Simulation summary

r2SCAN+rVV10 run on RbBrCl2 (space group No. 62) finished: energy of formation = -1.29 eV/atom; vs observed: RbBrCl2 (phase not stated): formation enthalpy = -116.2 kcal/mol (298 K)
r2SCAN+rVV10 run on InAl2Cl5F2 (space group C2/m) finished: energy of formation = -2.20 eV/atom
PBE run on Mg2Pd (space group No. 62) finished: energy of formation = -0.52 eV/atom
PBEsol run on Li2SO4 (lithium sulphate) (space group No. 70) finished: energy of formation = -1.94 eV/atom; vs observed: Li2SO4 (P21/c): formation enthalpy = -1434.4 kJ/mol (298 K)
r2SCAN+U run on TlFeF4 (space group P4/mmm) finished: energy of formation = -2.42 eV/atom
PBEsol run on A15 V3Ir (space group No. 223) finished: energy of formation = -0.51 eV/atom
r2SCAN+rVV10 run on CaTaVO6 (space group P1) finished: energy of formation = -3.05 eV/atom
HSE06 run on BaPtTe2 (space group No. 63) finished: energy of formation = -1.13 eV/atom